Computed values

Compound; Symmetry; System; Method; Remark; Result
BeHgTe4Zn2; I-4; indium-on-zinc substitution (In_Zn) (site 2 of 2), 1 in 10; hybrid DFT (HSE06); -; "calculated widest gap near the Fermi level 1.668 eV; calculated gap between filled and empty levels 0.000 eV"
F-43m BeS(110) on C2/c Nb2O5(100); -; -; r2SCAN+rVV10; -; "work of separation 1.23 J/m²; shortest distance across 1.60 Å; interface dipole 0.69 eV"
C16 NiZr2; -; (100) surface, no spin; DFT (r2SCAN); -; work function 3.74 eV
BCaNi3; P4mm; on the lattice of CaPt3B; DFT (PBEsol); doubtful: a control may not isolate what it is meant to, or may not be quite as described; density of states within about 0.2 eV of the Fermi level 0.624 states/eV per atom
YbPtGa; Pnma; -; DFT (r2SCAN); -; "shear modulus 30.4 GPa; Young's modulus 83.4 GPa; Poisson ratio 0.37; density 12.6 g/cm³; hydrostatic bulk modulus 105 GPa; universal anisotropy index 0.64"
ScPd4Zn3; R-3m; -; DFT (r2SCAN); -; "field gradient Vzz (Sc) 0.07 ×10²¹ V/m²; field gradient's asymmetry (Sc) 0.00; quadrupole coupling size (Sc) 0.353 MHz; highest NQR line (Sc) 0.076 MHz"
Nb6Mn5Ru; Immm; -; DFT (r2SCAN); -; "reflectance (450 nm) 61 %; reflectance (550 nm) 63 %; reflectance (633 nm) 63 %; reflectance (650 nm) 62 %"
GeK2O6Po; R3; -; DFT (r2SCAN); -; "energy above hull 42 meV/atom; cohesive energy 3.93 eV/atom; density 5.01 g/cm³; formation energy with spin-orbit coupling -1.377 eV/atom"